DFT results

Calculations on silver aluminum disulfide (Pmc2_1) with r2SCAN+rVV10 yield a net magnetic moment of 0.00 μB/formula unit.
With r2SCAN+rVV10, we obtain for Sr2NiGa (R3m) a net magnetisation of 0.00 μB per formula unit.
Calculations on YTi3N5 (Cm) with DFT-r2SCAN yield a net moment of 0.00 μB/formula unit.
Calculations on Cr4AgZnTe5Se3 (Cm) with DFT-PBEsol (remark: another spin order may be lower) yield a net magnetisation of 11.33 μB per formula unit.
Calculations on LiScPd2 (Fm-3m) with DFT-r2SCAN yield a total magnetic moment per formula unit of 0.00 μ_B.
With DFT (LDA), we obtain for VIr2 (I4_1/amd) a net magnetic moment of 0.00 μB per formula unit.
Calculations on CuHgBe2AlTe5 (C222) with SCAN yield a total spin moment per formula unit of 0.00 μB.
With DFT-r2SCAN, we obtain for Cu4Fe3Ni (P-4m2) (remark: another spin order may be lower) a total spin moment per formula unit of 9.11 μB.
With DFT-r2SCAN, we obtain for L21 Ni2MnAl a net magnetic moment of 4.0 μB/formula unit.
Calculations on La2CoNbS6 (P4/mmm) with WC (remark: doubtful; another spin order may be lower) yield a total spin moment of 0.51 μB per formula unit.
With r2SCAN+rVV10, we obtain for CaGaAlTe4 (I-4) a total magnetic moment of 0.00 μB/formula unit.
Calculations on RbMn5S8 (C2/m) with DFT-HSE06 (remark: another spin order may be lower) yield a magnetic moment of 20.00 μB/formula unit.
Calculations on Ba2CrReO6 (Fm-3m) with DFT-PBE (remark: doubtful; another spin order may be lower) yield a total spin moment of 1.0 μB per formula unit.
With DFT-HSE06, we obtain for β1-potassium hexafluorouranate(IV) (remark: other calculations of this phase find no net moment) a net magnetisation of 2.00 μB per formula unit.
With DFT-r2SCAN, we obtain for Hf6PdSn (Pm-3) a net magnetisation of 0.31 μB per formula unit.
Calculations on Ba7Sr2Si12O15(CN2)6N8 (P1) with PBE0 yield a magnetic moment per formula unit of 0.00 μB.